HSE06 run on tetragonal silicon disulfide (SiS2) (P4_2/nmc) finished: cell volume = 753.1 Å³, number of formula units Z = 8, volume per atom = 31.38 Å³
AM05 run on orthorhombic MgTiRuIr (Imm2) finished: cell volume = 114.3 Å³, number of formula units Z = 2
PBEsol run on Zn4AlIn3N4O4 (P1) finished: cell volume = 207.7 Å³, number of atoms in the cell = 16
optPBE-vdW run on Ga4Al2As5P (Cm) finished: cell volume = 562.2 Å³, number of atoms in the cell = 24
SOGGA run on trigonal AlB2P3 (P3m1) finished: cell volume (Z = 1) = 84.05 Å³
r2SCAN run on tetragonal YCo2B2C (I4/mmm) finished: cell volume = 128.8 Å³, number of formula units Z = 2
HSE06 run on tetragonal Tl2MgF4 (I4/mmm) finished: cell volume (Z = 2) = 240.5 Å³
r2SCAN run on AuZn2Sn4 (R-3m) finished: cell volume (hexagonal axes) = 493.3 Å³, number of atoms in the cell = 21
r2SCAN+U run on NiPdPt2O6 (Cmmm) finished: cell volume (Z = 2) = 221.8 Å³, volume per atom = 11.09 Å³
MACE-MPA-0 (machine-learned potential) run on In2CuGa3O6 (C2/m) finished: cell volume = 304.4 Å³, number of formula units Z = 2, volume per atom = 12.69 Å³
N12 run on monoclinic AuSnIn2 (Pm) finished: cell volume (Z = 1) = 97.38 Å³
r2SCAN run on WMn4Ge4 (I4/m) finished: cell volume = 293.9 Å³, number of formula units Z = 2, volume per atom = 16.33 Å³
r2SCAN+rVV10 run on cubic beryllium nitride (Be3N2) (Ia-3) finished: cell volume (80 atoms) = 532.8 Å³
r2SCAN run on cubic CaAg3Rh4O12 (Im-3) finished: cell volume (Z = 2) = 434.0 Å³, volume per atom = 10.85 Å³
HSE06 run on Na2O (P-3m1) finished: cell volume = 59.26 Å³, number of formula units Z = 1
HSE06 run on hexagonal lanthanum heptatantalate (LaTa7O19) (P-6c2) finished: cell volume (54 atoms) = 672.8 Å³
PBEsol run on orthorhombic MgPbO2 (Amm2) finished: cell volume = 113.1 Å³, number of atoms in the cell = 8
r2SCAN run on rhombohedral Pb2Si4CGe5 (R3) finished: cell volume (hexagonal axes) = 753.5 Å³, number of formula units Z = 3
r2SCAN run on orthorhombic BaPt3GaSi (Cmcm) finished: cell volume (Z = 4) = 530.9 Å³
PBEsol run on cubic ordered Si0.875Ge0.125 (P-43m) finished: cell volume = 163.5 Å³, number of atoms in the cell = 8
r2SCAN run on LiSrP (P63/mmc) finished: cell volume = 133.3 Å³, number of atoms in the cell = 6
rev-vdW-DF2 run on monoclinic TlPbFCl2 (P2_1/m) finished: cell volume = 277.8 Å³, number of formula units Z = 2, volume per atom = 27.78 Å³
r2SCAN run on monoclinic Ba7CdGa32O56 (C2) finished: cell volume (Z = 2) = 2834 Å³
r2SCAN+rVV10 run on monoclinic lithium scandium bromide (Li3ScBr6) (C2) finished: cell volume = 484.8 Å³, number of formula units Z = 2, volume per atom = 24.24 Å³